tetragonal Al5Pt2Ir3 [P4/mmm, no. 123] | DFT (r2SCAN) | volume: 13.9 Å³/atom
rhombohedral InMg2N [R-3m, no. 166] | HSE12+SOC | volume: 17.0 Å³/atom
orthorhombic CeLa3O4Cl4 [Pmm2, no. 25] | r2SCAN+U | volume: 19.5 Å³/atom
orthorhombic PtRh2La2Si3 [Amm2, no. 38] | DFT (r2SCAN) | volume: 19.1 Å³/atom
trigonal CaRbSbCl6 [P312, no. 149] | DFT (PBEsol) | volume: 33.4 Å³/atom
orthorhombic Sc3AsSeS [Imm2, no. 44], (001) in-plane biaxial strain of -0.5% | DFT (PBEsol) | volume: 18.7 Å³/atom
Be2SnGeAs4 [I-4], -1% biaxial strain in the (001) plane | PET-OMat-S (machine-learned potential) | volume: 21.3 Å³/atom
tetragonal GaZn2As5 [I-42m, no. 121], non-spin-polarized | DFT (r2SCAN) | volume: 22.6 Å³/atom